Computed values

formula  space group  system  theory  fundamental gap from one-shot GW on top of r2SCAN with SOC included [eV]  CBM spin splitting (G0W0+SOC, r²SCAN starting point) [eV]  E(lowest empty d) − E_CBM (G₀W₀/r²SCAN + SOC) [eV]
triclinic MgMnF5  P-1  start: r²SCAN  spin-polarised G0W0@r2SCAN (with r2SCAN+U's spin-orbit coupling added)  4.87  0.63  0.00
spinel nickel germanate  -  start: r²SCAN  spin-polarised G0W0@r2SCAN (with r2SCAN+U's spin-orbit coupling added)  3.65  0.00  0.86